radium ytterbium tantalum oxide (Ra2YbTaO6) (Fm-3m)
functional: DFT (r2SCAN)
net magnetic moment μ: 0.10 μB/atom

titanium ruthenium carbide (Ti3RuC) (P4/mmm)
functional: DFT (r2SCAN)
elastic shear modulus: 110 GPa
Young's modulus of elasticity: 280 GPa

hafnium gallium phosphide (Hf4GaP) (P4/mcc)
functional: DFT (r2SCAN)
N(E_F) with SOC: 0.36 per eV per atom

Ba4TeSe2S (Imma), (013) surface, ending in half a plane of Ba over Se3S, from the bulk band edges
functional: r2SCAN+rVV10
surface electron affinity: 1.68 eV

C4H13NO6P2Zn (P-1)
functional: r2SCAN+rVV10
average on-site force constant of N: 1011 N/m
average on-site force constant of H: 232 N/m
average on-site force constant of Zn: 204 N/m
average on-site force constant of C: 771 N/m
average on-site force constant of P: 959 N/m
average on-site force constant of O: 361 N/m

V-Pd-Sn compound VPd6Sn (P4/mmm)
functional: DFT (r2SCAN)
g(E_F): 0.39 per eV per atom

ordered Sc0.25In0.5Al0.25N (R-3m)
functional: PET-OMAD-S (machine-learned potential)
enthalpy of formation: -0.69 eV atom⁻¹

magnesium manganese rhodium phosphide (MgMn2Rh2P4) (Cmcm)
functional: r2SCAN+rVV10
average volume per atom: 14.9 Å^3/atom

Ca-Mg compound CaMg3 (Cmcm)
functional: DFT (r2SCAN)
plasma frequency ω_p: 5.00 eV
rms band velocity at the Fermi level: 6.97 ×10⁵ m/s
product of electrical resistivity ρ and carrier mean free path λ: 14.3 ×10⁻¹⁶ Ω m²
minimum plasma energy ħω_p: 4.52 eV
maximum plasma frequency: 5.25 eV
ρλ product along the best axis: 13.2 ×10⁻¹⁶ Ω m²

Zr2NbRh (P4/mmm)
functional: DFT (PBEsol)
basal-plane ρλ: 7.757 10⁻¹⁶ Ω m²
ρ_0λ along c: 12.13 10⁻¹⁶ Ω m²

zinc palladium oxide (Zn2PdO4) (Imma)
functional: r2SCAN + SOC
remark: The undoped crystal's own electrons and holes change the coefficient by 10 μV/K or more up to 10¹⁸ per cm³ at 300 K, up to 10²⁰ at 600 K and up to 10²⁰ at 900 K, and the second set's often at heavier doping and lower temperature too. Those values, of which some even have their sign reversed, hang on the gap, and on giving electrons and holes the same relaxation time. r2SCAN usually makes a gap too narrow. HSE06 gives these bands a gap of 1.53 eV
thermoelectric power of the undoped crystal parallel to the a axis at 300 K: -97 μV K⁻¹
thermoelectric power of the undoped crystal parallel to the a axis at 600 K: -50 μV K⁻¹
thermoelectric power of the undoped crystal parallel to the a axis at 900 K: -34 μV K⁻¹
intrinsic S_bb(300 K): -393 μV K⁻¹
intrinsic S_bb(600 K): -315 μV K⁻¹
intrinsic S_bb(900 K): -269 μV K⁻¹

platinum zinc arsenide (Pt5ZnAs) (P4/mmm)
functional: DFT (r2SCAN)
298 K rms displacement ⟨u_c²⟩^(1/2) of platinum atoms: 0.092 Å
rms displacement of Pt perpendicular to c at 298 K: 0.078 Å
298 K rms displacement ⟨u_c²⟩^(1/2) of zinc atoms: 0.096 Å
rms displacement of Zn perpendicular to c at 298 K: 0.093 Å
298 K rms displacement ⟨u_c²⟩^(1/2) of arsenic atoms: 0.068 Å
rms displacement of As perpendicular to c at 298 K: 0.085 Å